First-principles data

With DFT-r2SCAN, we obtain for MgPd3Cu2 in P-3m1 a conventional cell volume of 83.04 Å³ and a number of atoms in the cell of 6.
Calculations on tungsten(III) fluoride (WF3) in R-3c, rhombohedral with CHGNet 0.3.0 (machine-learned potential) (remark: doubtful: it relaxed to a cell whose proportions differ from the given one's by over 8%) yield a conventional cell volume (hexagonal axes) of 413.9 Å³, a number of atoms in the cell of 24 and a volume per atom of 17.25 Å³.
With DFT-HSE06, we obtain for diruthenium trioxide (Ru2O3) in R-3c, rhombohedral a conventional cell volume (hexagonal axes, Z = 6) of 310.5 Å³.
With r2SCAN+D3(BJ)+SOC, we obtain for eta-AuSn4 in Ccce, orthorhombic a conventional cell volume (Z = 4) of 497.6 Å³.
With DFT-r2SCAN, we obtain for Ba3PtAu in Cmmm a conventional cell volume of 777.4 Å³ and a number of formula units Z of 4.
With EAM (force field), we obtain for the Ta-Mo compound TaMo2 in Fd-3m, cubic a conventional cell volume of 414.4 Å³ and a number of formula units Z of 8.
Calculations on antifluorite dirubidium selenide in Fm-3m, cubic with DFT-r2SCAN yield a conventional cell volume of 522.1 Å³ and a number of atoms in the cell of 12.
Calculations on BSbTa2 in P6_3/mmc, hexagonal with DFT-r2SCAN yield a conventional cell volume (Z = 2) of 130.7 Å³ and a volume per atom of 16.34 Å³.
With r2SCAN+rVV10, we obtain for NbSb4TiZn2Zr8 in C2, monoclinic a conventional cell volume of 665.9 Å³ and a number of atoms in the cell of 32.
Calculations on Cu4In3S16ScSi4 in P-4, tetragonal with DFT-r2SCAN yield a conventional cell volume (28 atoms) of 612.1 Å³ and a volume per atom of 21.86 Å³.
Calculations on Sc4In2YN7 in R3m with DFT-PBEsol yield a conventional cell volume (hexagonal axes, Z = 3) of 503.5 Å³ and a volume per atom of 11.99 Å³.
Calculations on the vanadium tin platinum telluride VSn2PtTe8 in P3m1, trigonal with rev-vdW-DF2 yield a conventional cell volume of 340.9 Å³, a number of atoms in the cell of 12 and a volume per atom of 28.41 Å³.
Calculations on rock-salt yttrium(III) phosphide in Fm-3m, cubic with DFT-r2SCAN yield a conventional cell volume of 183.3 Å³ and a number of formula units Z of 4.
With DFT-r2SCAN, we obtain for rubidium hexafluorohafnate(IV) (Rb2HfF6) in P-3m1, trigonal a conventional cell volume of 154.2 Å³ and a number of atoms in the cell of 9.
Calculations on the Zr-Ta-Cu compound Zr2TaCu3 in P4/mmm, tetragonal with DFT-r2SCAN yield a conventional cell volume of 98.37 Å³ and a number of atoms in the cell of 6.
With DFT-PBE, we obtain for the tin germanide SnGe7 in I-42m, tetragonal a conventional cell volume of 405.8 Å³, a number of formula units Z of 2 and a volume per atom of 25.36 Å³.
With DFT-PBEsol, we obtain for Zr2GeSiSe2 in P-4m2 a conventional cell volume of 109.7 Å³, a number of formula units Z of 1 and a volume per atom of 18.28 Å³.
With DFT-PBEsol, we obtain for Zr2GeSiO8 in P-4m2 a conventional cell volume (12 atoms) of 293.8 Å³.
Calculations on ordered Ga0.4Al0.6Sb in Imm2, orthorhombic with DFT-r2SCAN yield a conventional cell volume (20 atoms) of 585.7 Å³ and a volume per atom of 29.28 Å³.
With DFT-HSE06, we obtain for the palladium nickel oxide PdNiO2 in R-3m, rhombohedral a conventional cell volume (hexagonal axes, Z = 3) of 126.2 Å³.
With r2SCAN+rVV10, we obtain for B3F12K2Na in P2_1, monoclinic a conventional cell volume (72 atoms) of 1045 Å³.
With DFT-r2SCAN, we obtain for the magnesium copper carbide Mg2Cu6C in Fm-3m, cubic a conventional cell volume of 443.8 Å³ and a number of formula units Z of 4.
With PET-OMat-S+D3(BJ) (machine-learned potential), we obtain for InGaAl2P3As in Pm a conventional cell volume of 353.2 Å³, a number of atoms in the cell of 16 and a volume per atom of 22.07 Å³.
Calculations on the La-Mg-Co compound La2MgCo in P4/mmm, tetragonal with DFT-r2SCAN yield a conventional cell volume (Z = 1) of 109.6 Å³.